When Sn(NH3)Br2 (space group Cm) is calculated with the Bethe-Salpeter equation (on r²SCAN's bands), the lowest singlet exciton binding energy from the Bethe–Salpeter equation is 0.526 eV, the first bright exciton energy above S1 is 0.000 meV, the E(first non-dark singlet) − E(S1) is 0.000 meV, the total oscillator strength per unit volume of the lowest-energy bright exciton is 5.28 per nm³, the polarization-maximized oscillator strength of the lowest bright excitonic transition is 15.8 per nm³ and the singlet–triplet exchange splitting of the lowest exciton is 372.2 meV.
We ran the Bethe-Salpeter equation (on r²SCAN's bands) on Sr2RuPbC24H24Cl8 (space group P-1) and found that its lowest singlet exciton binding energy from the Bethe–Salpeter equation is 1.942 eV and its singlet–triplet exchange splitting of the lowest exciton is 507.2 meV.
We ran the Bethe-Salpeter equation (on r²SCAN's bands) on BiMoSbO6 (space group C2) and found that its lowest singlet exciton binding energy from the Bethe–Salpeter equation is 0.496 eV, its E(first non-dark singlet) − E(S1) is 99 meV and its singlet–triplet exchange splitting of the lowest exciton is 194.2 meV.